crystal & symmetry & case & theory & remark & result \\
\hline
Ti2Co3Ni3 & Pmmm & - & r2SCAN & - & magnetic moment at the Ti site -0.43 μ_B \\
Sn₂AgRbBr₆ & R3 & - & r2SCAN+rVV10 & - & energy above hull (E_hull) 74 meV per atom; E_coh per atom 2.92 eV per atom; theoretical density 4.37 g/cm3; formation energy with SOC -0.934 eV per atom \\
Ba₅P₄ & Cmce & (001) biaxial strain, ε = +3% & PBEsol & without LO-TO splitting & top zone-centre optical mode 367 1/cm \\
ZnCo₃Sc₂ & R-3m & - & r2SCAN & - & reflectivity at 450 nm 54 %; reflectivity at 550 nm 54 %; reflectivity at 633 nm 56 %; reflectivity at 650 nm 56 % \\
β-strontium aluminate & P6₃ & point defect Cr_Al & HSE06 & - & trap level E_t − E_v (-/2-) 5.57 eV; trap depth E_c − E_t (-/2-) 0.26 eV \\
CrAgRb₂Cl₆ & P-3m1 & - & r2SCAN+U+rVV10 shifted to the HSE06 gap & - & n_∞ 1.78; ion-clamped dielectric constant 3.17; optical constant n at 589 nm 1.82; long-wavelength birefringence 0.034; birefringence Δn at 589 nm 0.041; ν_d 24 \\
Sn₂Tl₂S₃ & C2/c & - & HSE06 & - & calculated energy gap 1.08 eV \\
Hf4IrPd3 & Pm & - & r2SCAN & - & enthalpy of formation -0.79 eV per atom \\
copper chromium disulfide & P2₁/m & - & r2SCAN+rVV10 & - & total magnetic moment per atom 0.00 μ_B/atom \\
Sm3Cu2Ga3 & Cmcm & (010) surface & RPBE & - & carbon adsorption energy calculated with the RPBE functional 1.96 eV \\
AlGeP & P3m1 & (11-20) facet, slab thickness = 3.9 Å & HSE06 & - & calculated minimum direct band gap 1.686 eV \\
GaIr₂Nb₂Sb & I-42d & hole trapped by its own lattice distortion & r2SCAN & no self-trapped carrier was found & self-trapping energy 0.00 eV \\
UCaBa₂O₆ & P2₁/c & negative charge carriers (e⁻) & r2SCAN+SOC & The undoped crystal's own electrons and holes change the coefficient by 10 μV/K or more up to 10¹⁸ per cm³ at 900 K, and the second set's often at heavier doping and lower temperature too. Those values hang on the gap, and on giving electrons and holes the same relaxation time. r2SCAN usually makes a gap too narrow. HSE06 gives these bands a gap of 3.81 eV; The electrons are so heavy that they may hop rather than move in bands, which the calculation assumes & thermopower S with 1e+18 carriers/cm³ at room temperature -816 μV/K; thermopower S with 1e+19 carriers/cm³ at room temperature -618 μV/K; thermopower S with 1e+20 carriers/cm³ at room temperature -419 μV/K; thermopower S with 1e+21 carriers/cm³ at room temperature -214 μV/K \\
Ga₂ZnCu & Cmcm & - & r2SCAN+SOC & - & enthalpy of formation 0.01 eV per atom \\
MoTi₃C₃ & Cmcm & - & r2SCAN & - & avg. Im ε_inter for λ from 800 to 2500 nm 36 \\
FeRhF6 & R-3 & - & r2SCAN+U & - & mean force-constant self-term for Fe 301 N/m; mean force-constant self-term for Rh 576 N/m; mean force-constant self-term for F 151 N/m \\